Computed values

U7Si2P (I4mm) by r2SCAN -> density ρ 14.26 g/cm^3, energy above the convex hull of competing phases 118 meV atom⁻¹, energy of cohesion 5.45 eV atom⁻¹, DOS(E_F) 1.25 per eV per atom
ThCr2Si2-type LaNi2As2 by r2SCAN -> density ρ 7.78 g/cm^3, energy of cohesion 4.69 eV atom⁻¹, DOS(E_F) 0.50 per eV per atom
La2RuI2 (P-3m1) by PBE -> density ρ 5.52 g/cm^3, energy above the convex hull of competing phases 160 meV atom⁻¹, energy of cohesion 4.46 eV atom⁻¹
Sc3As2S (I4/mmm) by r2SCAN -> density ρ 4.47 g/cm^3, energy above the convex hull of competing phases 10 meV atom⁻¹, DOS(E_F) 0.28 per eV per atom